[HSE06] K2ZnGe2O6 [#20]: electronic dielectric constant = 2.69, refractive index n = 1.64, birefringence δ = 0.030, below-bandgap Fresnel reflectance = 0.059, electronic polarizability = 14.6 Å³ per formula unit
[r²SCAN+SOC] Er2Mo2C3 [#12] (remark: The undoped crystal's own electrons and holes change the coefficient by 10 μV/K or more up to 10²¹ per cm³ at 300 K, up to 10²¹ at 600 K and up to 10²¹ at 900 K, and the second set's often at heavier doping and lower temperature too. Those values, of which some even have their sign reversed, hang on the overlap, and on giving electrons and holes the same relaxation time. r2SCAN can close a real gap): intrinsic Seebeck coefficient at room temperature = -10 μV K⁻¹, intrinsic Seebeck coefficient at 600 K = -15 μV K⁻¹, intrinsic Seebeck coefficient at 900 K = -15 μV K⁻¹
[r2SCAN] Li3Y(BO3)2 [#14]: static relative permittivity = 7.6
[r2SCAN] CaMgPd6 [P4/mmm]: wavelength of the reflectance dip = 480 nm, R at the reflectance dip = 50 %
[r²SCAN+SOC] BiRhTeO6 [#163] (remark: The undoped crystal's own electrons and holes change the coefficient by 10 μV/K or more up to 10¹⁸ per cm³ at 900 K, and the second set's often at heavier doping and lower temperature too. Those values hang on the gap, and on giving electrons and holes the same relaxation time. r2SCAN usually makes a gap too narrow. HSE06 gives these bands a gap of 2.36 eV): intrinsic Seebeck coefficient at 600 K = -552 μV K⁻¹, intrinsic Seebeck coefficient at 900 K = -425 μV K⁻¹
[r²SCAN shifted to the HSE06 gap] NaInSe2 [R-3m]: refractive index at 589 nm (E ⊥ c) = 2.88, refractive index along the c axis at 589 nm = 2.68
[r2SCAN] SrMgF4 [#63]: hole effective mass along a = 3.4 mₑ, effective hole mass along the crystallographic c axis = 22 mₑ
[r2SCAN] VZn6 [#225]: R(450 nm) = 45 %, R(550 nm) = 41 %, R(633 nm) = 45 %, R(650 nm) = 46 %
[r²SCAN+U] Cu3MgFe4O12 [Im-3]: cell volume per atom = 9.8 Å3/atom
[r2SCAN] BaScIrO6 [P312], (11-20) surface, 5.3 Å film: maximum local spin moment = 0.000 μB
[r2SCAN] BaMg5Au3 [#63]: elastic constant C11 = 66.4 GPa, elastic constant C12 = 40.2 GPa, elastic constant C13 = 44.7 GPa, elastic constant C22 = 91.8 GPa, elastic constant C23 = 36.9 GPa, elastic constant C33 = 71.8 GPa
[r2SCAN] LaAu2Si2 [#139]: E_form = -0.69 eV atom⁻¹
[HSE06] Mg2WO5 [Cmcm]: E_form = -2.48 eV atom⁻¹
[PBEsol] MoSiGe [#153], +1.5% biaxial strain in the (0001) plane, other dimensions held: minimum optical phonon frequency ω_min at the Γ point (imaginary modes negative) = 144.9 cm-1
[PBEsol] Na2POF5 [#44]: ρ_calc = 2.339 g/cm3, nearest-neighbor distance averaged over all atoms = 1.771 Å, lattice parameter b = 7.205 Å, mean distance between the Na site and its first-shell neighbors = 2.217 Å
[r²SCAN+U] Ag2NiFeF7 [Imma]: J_s = 0.24 T; vs measured: saturation moment per atom 0.191 μB (spontaneous moment, extrapolated to 0 K, magnetisation)
[r²SCAN+rVV10] Sr2CuZrSe5 [#36]: Cu 3d orbital occupancy per atom = 9.6, normalized first moment of the occupied Cu 3d projected density of states about E_F = -2.45 eV, Zr 4d orbital occupancy per atom = 2.7, Se 4p orbital occupancy per atom = 4.9, normalized first moment of the occupied Se 4p projected density of states about E_F = -2.36 eV
[PBEsol+SOC] MgCrF6 [#148]: net magnetization = 0.25 μ_B/atom
[r2SCAN] Sc4ZrNi2Bi [#140]: J_s = 0.024 T, degree of spin polarisation at the Fermi energy = -20 %
[r²SCAN+SOC] Ca3Al3SbSi2O14 [P321], electrons: peak thermoelectric power factor per relaxation time at room temperature = 2.9 ×10¹⁰ W/(m K² s), peak thermoelectric power factor per relaxation time at 600 K = 7.9 ×10¹⁰ W/(m K² s), peak thermoelectric power factor per relaxation time at 900 K = 13 ×10¹⁰ W/(m K² s)
[r2SCAN] MnRh6Ga5 [Cmmm]: logarithmic derivative of the magnetic moment with respect to volume = 0.19, hydrostatic bulk modulus = 208 GPa
[r²SCAN+rVV10 and r²SCAN] Bi(HSeO3)(SeO3) [Cc] (remark: signs depend on the cell's orientation): piezoelectric polarisation per unit strain, e11 = 0.02 C m⁻², piezoelectric polarisation per unit strain, e12 = -0.09 C m⁻², piezoelectric polarisation per unit strain, e13 = 0.28 C m⁻², piezoelectric polarisation per unit strain, e15 = 0.19 C m⁻², piezoelectric polarisation per unit strain, e24 = -0.03 C m⁻², piezoelectric polarisation per unit strain, e26 = -0.11 C m⁻²
[PBEsol] CaPbSe2 [#166]: m_h* (harmonic average over directions) = 0.266 mₑ, G_VRH = 30.16 GPa, E_Hill = 76.01 GPa, elastic tensor component C11 = 88.26 GPa, elastic tensor component C12 = 27.44 GPa
[r2SCAN] LaFeNi4 [#187]: d_NN(Ni–Ni) = 2.43 Å, minimum Fe–Ni interatomic distance = 2.45 Å, minimum La–Fe interatomic distance = 2.91 Å